Simulation summary

We ran linear response in r2SCAN on Ti2SiC (P63/mmc) and found that its electron-phonon interaction constant λ is 0.37.